Calculated properties

PtAu intermetallic in R3̄m by BEEF-vdW => unit cell volume (hexagonal axes) 102.8 Å³, number of formula units Z 3
lithium scandium indium telluride Li₄ScIn₃Te₈ in C2/m by DFT-r2SCAN => unit cell volume (32 atoms) 867.3 Å³
NbMnCoGa in F-43m by DFT-PBEsol => unit cell volume (16 atoms) 202.6 Å³, volume per atom 12.66 Å³
Ag₂ZnSiS₂Te₂ in Fmm2 by DFT-PBEsol => unit cell volume 780.1 Å³, number of formula units Z 4
MgGe₂N₂ in P3̄m1 by r2SCAN+rVV10 => unit cell volume 67.35 Å³, number of atoms in the cell 5
manganese in P6₃/mmc by DFT-PBEsol => unit cell volume (6 atoms) 62.02 Å³, volume per atom 10.34 Å³
Nb5Bi2Te2 in Pmna by r2SCAN+rVV10 => unit cell volume 437.8 Å³, number of atoms in the cell 18
BaIr₂Al₉ intermetallic in P6/mmm by DFT-r2SCAN => unit cell volume 233.2 Å³, number of atoms in the cell 12, volume per atom 19.43 Å³
molybdenum diiodide in Cmce by DFT (LDA) => unit cell volume 2367 Å³, number of atoms in the cell 72, volume per atom 32.87 Å³
HfMnHg intermetallic in P4/nmm by DFT-r2SCAN => unit cell volume (6 atoms) 113.2 Å³
Ta3Ir4Cu in Pmmm by SG4 => unit cell volume 119.9 Å³, number of formula units Z 1, volume per atom 14.99 Å³
tungsten aluminum gallium carbide W₆Al₂GaC₃ in Cm by DFT-PBEsol => unit cell volume 309.9 Å³, number of atoms in the cell 24
gold tin germanide Au₃Sn₂Ge₂ in C2/m by DFT-r2SCAN => unit cell volume (Z = 2) 306.0 Å³
Ni3In2 in P-3m1 by DFT-PBEsol => unit cell volume (5 atoms) 76.21 Å³
B2 TiCo in Pm3̄m by CHGNet 0.3.0 (machine-learned potential) => unit cell volume 26.51 Å³, number of atoms in the cell 2
SiC₂O₄ in C2/c by r2SCAN+rVV10 => unit cell volume (Z = 4) 358.5 Å³, volume per atom 12.80 Å³